DFT-HSE06 run on Cd₅TeS₄ (11-20) in R3m, rhombohedral, top layer Cd₅TeS₄, then Cd₅TeS₄, from the bulk band edges finished: E_vac − E_CBM = 4.6 eV
DFT-r2SCAN run on CuTaS3 in Pnma, (101) surface, ending in Cu over S, from the bulk band edges finished: E_vac − E_CBM = 4.7 eV
DFT-r2SCAN run on RbMoTeO6 in P312, (11-20) surface, 10.7 Å film finished: E_vac − E_CBM = 4.6 eV
optPBE-vdW run on In₃AlAs₄ (11-20) in P3m1, trigonal, 4.2 Å thick layer finished: E_vac − E_CBM = 3.7 eV
HISS run on Sr₃CaS₄ (1 1 0) in P4/mmm, tetragonal, 14.7 Å thick layer finished: E_vac − E_CBM = 1.6 eV
r2SCAN+U run on inverse spinel NiGa₂O₄ (1 1 0) in P4₁22, tetragonal, top layer half a plane of Ga, then NiGaO₄, Ga, NiGaO₄, Ga, NiGaO₄ and Ga, from the bulk band edges finished: E_vac − E_CBM = 3.6 eV
DFT-HSE06 run on V₃AsTe₃ (11-20) in P6₃/m, hexagonal, top layer half a plane of As, then V, from the bulk band edges finished: E_vac − E_CBM = 4.8 eV
DFT-HSE06 run on Mg₇NiO₈ (2 0 1) in P4/mmm, tetragonal, top layer Mg₂O₂, then MgNiO₂, from the bulk band edges finished: E_vac − E_CBM = 0.5 eV
DFT-r2SCAN run on SrCaO₂ (1 1 0) in P4/mmm, tetragonal, 12.4 Å thick layer finished: E_vac − E_CBM = 0.8 eV
r2SCAN+rVV10 run on Cs4PbO3 in P21, (001) surface, ending in Cs over 2 Cs, from the bulk band edges (remark: The ionisation energy lies outside the usual range, so it may be wrong) finished: E_vac − E_CBM = -0.6 eV
DFT-HSE06 run on Mg(NO₃)₂ (1 1 1) in Pa-3, cubic, top layer 3 O, then N₃O₃, from the bulk band edges finished: E_vac − E_CBM = 3.5 eV
r2SCAN+rVV10 run on Ca₆ZrSe₈ (2 1 0) in Fm-3m, cubic, top layer Se, then Ca₄Se₂, from the bulk band edges finished: E_vac − E_CBM = 3.1 eV